Zinc-site silver in Be₃Se₄Zn in P4̄3m, no. 215 was studied in r2SCAN, against HSE06's band edges, where its acceptor level position above Ev equals 1.10 eV and its depth ΔE of the deepest defect level from the closer of Ec and Ev equals 1.10 eV.
Germanium-site gallium in AsCd₂Ge₂P₃ in C2, no. 5 was studied in a hydrogen-like model (on r2SCAN's band mass) (remark: a hydrogen-like estimate), where its acceptor level position above Ev equals 0.02 eV and its depth ΔE of the deepest defect level from the closer of Ec and Ev equals 0.02 eV.
Zirconium-site lanthanum in Ruddlesden-Popper Ba₂O₄Zr in I4/mmm, no. 139 was studied in r2SCAN, against HSE06's band edges, where its acceptor level position above Ev equals 1.28 eV and its depth ΔE of the deepest defect level from the closer of Ec and Ev equals 1.28 eV.
Within a hydrogen-like model (on r2SCAN's band mass), Cd on Ga's site in zinc-blende GaSb in F-43m (remark: a hydrogen-like estimate) is found to have an acceptor level position above Ev of 0.01 eV and a depth ΔE of the deepest defect level from the closer of Ec and Ev of 0.01 eV.
Within r2SCAN, against HSE06's band edges, boron-site magnesium in BN in F4̄3m, no. 216 is found to have an acceptor level position above Ev of 1.31 eV and a depth ΔE of the deepest defect level from the closer of Ec and Ev of 1.31 eV.